Calculated properties

Ba6Ni25S27 (space group Pm-3m)
functional: r2SCAN
C11: 94.6 GPa
C12: 53.1 GPa

PdNb₃Ti₂ (space group P1̄)
functional: r2SCAN
C45: 1.2 GPa
C46: -0.1 GPa
C56: -0.7 GPa

Ni₂ZrP₂ (space group I4/mmm)
functional: r2SCAN
C11: 317 GPa
C12: 94.5 GPa
C13: 152 GPa
C33: 271 GPa
C44: 47.8 GPa
C66: 76.5 GPa

NiLa₃C₄ (space group C2/m)
functional: r2SCAN
C46: 10.5 GPa

Ba8Rh3Au (space group R-3m)
functional: r²SCAN+rVV10
C11: 32.0 GPa
C12: 12.6 GPa
C13: 9.0 GPa
C33: 11.3 GPa
C44: 5.1 GPa
C14: 1.5 GPa

BaCuInSn2 (space group Imm2)
functional: r2SCAN
C11: 79.1 GPa
C12: 35.7 GPa
C13: 39.4 GPa
C22: 80.3 GPa
C23: 38.5 GPa
C33: 78.6 GPa

RhPtAuIn (space group Pmmm)
functional: r2SCAN
C11: 232 GPa
C12: 175 GPa
C13: 161 GPa
C22: 241 GPa
C23: 148 GPa
C33: 242 GPa

alpha-Tb₂S₃
functional: r2SCAN
C44: 42.5 GPa
C55: 45.3 GPa
C66: 48.6 GPa

RhOF (space group P2₁)
functional: r2SCAN
C11: 151 GPa
C12: 130 GPa
C13: 104 GPa
C22: 193 GPa
C23: 127 GPa
C33: 273 GPa

Ru₃NiZr₄ (space group Pmmm)
functional: r2SCAN
C11: 306 GPa
C12: 115 GPa
C13: 111 GPa
C22: 275 GPa
C23: 139 GPa
C33: 276 GPa

ZnCu₂Ni₅ (space group I4/mmm)
functional: r2SCAN
C11: 245 GPa
C12: 164 GPa
C13: 166 GPa
C33: 239 GPa
C44: 123 GPa
C66: 105 GPa

hydrodresserite (BaAl₂(CO₃)₂(OH)₄·3H₂O)
functional: r²SCAN+rVV10
C24: -5.4 GPa
C25: 1.6 GPa
C26: 3.7 GPa
C34: 1.8 GPa
C35: -0.7 GPa
C36: -7.6 GPa

RhNaGeO₄ (space group Imma)
functional: r2SCAN
C44: 89.3 GPa
C55: 95.1 GPa
C66: 39.6 GPa

Ti₄AsTe₅ (space group C2/m)
functional: r2SCAN
C46: -4.5 GPa

PtRb₂S₂ (space group Immm)
functional: r²SCAN+rVV10
C11: 133 GPa
C12: 28.7 GPa
C13: 19.4 GPa
C22: 57.6 GPa
C23: 22.0 GPa
C33: 64.2 GPa

Pd₈Fe₂Mg (space group C2/m)
functional: r2SCAN
C44: 78.4 GPa
C55: 37.6 GPa
C66: 78.7 GPa
C15: -18.3 GPa
C25: 8.4 GPa
C35: 17.6 GPa

TaZnAl (space group Imma)
functional: r2SCAN
C44: 115 GPa
C55: 126 GPa
C66: 134 GPa

GaNi₄Fe₃ (space group I4/mmm)
functional: r2SCAN
C11: 239 GPa
C12: 152 GPa
C13: 158 GPa
C33: 274 GPa
C44: 106 GPa
C66: 130 GPa

SnCa₃Si₂O₉ (space group P2₁/c)
functional: r2SCAN
C46: -1.1 GPa

ZnBaCl₄ (space group Pnna)
functional: r²SCAN+rVV10
C44: 5.7 GPa
C55: 7.9 GPa
C66: 16.1 GPa

HfZr3N (space group Cm)
functional: r2SCAN
C46: 0.3 GPa

Al₉NiBa (space group P6₃/mmc)
functional: r2SCAN
C11: 114 GPa
C12: 40.8 GPa
C13: 51.5 GPa
C33: 168 GPa
C44: 58.0 GPa

La₂CaSe₄ (space group I4̄2d)
functional: r²SCAN+rVV10 and r²SCAN
C11: 124 GPa
C12: 28.7 GPa
C13: 34.6 GPa
C33: 114 GPa
C44: 27.9 GPa
C66: 27.9 GPa

ScPtAuIn (space group F-43m)
functional: r2SCAN
C11: 153 GPa
C12: 128 GPa
C44: 58.3 GPa

Ga₂In (space group Imma)
functional: r2SCAN
remark: elastically unstable
C11: 55.3 GPa
C12: 37.5 GPa
C13: 44.0 GPa
C22: 52.2 GPa
C23: 54.5 GPa
C33: 75.6 GPa

MgHfZrZn (space group P4mm)
functional: r2SCAN
C11: 131 GPa
C12: 37.3 GPa
C13: 71.2 GPa
C33: 113 GPa
C44: 70.5 GPa
C66: 29.5 GPa

InNb₂Ta (space group Cmmm)
functional: r2SCAN
C44: 31.0 GPa
C55: 76.5 GPa
C66: 64.3 GPa

In₄YLa₅ (space group P4/mmm)
functional: r2SCAN
C11: 60.2 GPa
C12: 35.8 GPa
C13: 41.2 GPa
C33: 54.4 GPa
C44: 37.9 GPa
C66: 33.9 GPa

ZnAgIrMg (space group F4̄3m)
functional: r2SCAN
C11: 137 GPa
C12: 135 GPa
C44: 83.2 GPa

YNiRhB2C (space group I-4m2)
functional: r2SCAN
C11: 315 GPa
C12: 155 GPa
C13: 151 GPa
C33: 339 GPa
C44: 61.9 GPa
C66: 166 GPa

CrB-type CoY
functional: r2SCAN
C11: 120 GPa
C12: 57.1 GPa
C13: 50.4 GPa
C22: 76.3 GPa
C23: 54.3 GPa
C33: 121 GPa

CrTa4Se4 (space group Pbam)
functional: r²SCAN+rVV10
C44: 16.9 GPa
C55: 18.0 GPa
C66: 10.1 GPa